DFT results

Crystal, Symmetry, Case, Method, Result
Cu2Sn2AsBiSb2, "C2, No. 5", -, DFT-PBEsol, lowest optical phonon at the zone centre (negative if imaginary) 35.63 cm⁻¹
ordered HfPtZn0.5Hg0.5, "C2/m, No. 12", +1.6% (001) biaxial strain, SevenNet-l3i5 (machine-learned potential), lowest optical phonon at the zone centre (negative if imaginary) 37.48 cm⁻¹
LaFBr2, "P63/mmc, No. 194", +1.5% axial strain along [11-20] at fixed cross-section, rVV10, lowest optical phonon at the zone centre (negative if imaginary) 19.87 cm⁻¹
SnGe5, Imm2, +1.5% biaxial strain in the (010) plane, DFT (LDA), lowest optical phonon at the zone centre (negative if imaginary) 66.64 cm⁻¹
CdB2SiO6, "R-3, No. 148", -, DFT-PBEsol, lowest optical phonon at the zone centre (negative if imaginary) 150.7 cm⁻¹; mean electronic relative permittivity 3.513; long-wavelength refractive index (mean over directions) 1.874; birefringence (extraordinary less ordinary index) -0.101
ZnBe4SSe4, I-4m2, -, PET-MAD-S 1.6 (machine-learned potential), lowest optical phonon at the zone centre (negative if imaginary) 76.35 cm⁻¹
SrCdWMoO8, I-4, -, DFT-PBEsol, lowest optical phonon at the zone centre (negative if imaginary) 78.40 cm⁻¹; mean electronic relative permittivity 4.288; long-wavelength refractive index (mean over directions) 2.071; birefringence (extraordinary less ordinary index) -0.003
HfSiGe2O8, Cmmm, -, PET-MAD-S 1.6 (machine-learned potential), lowest optical phonon at the zone centre (negative if imaginary) 97.20 cm⁻¹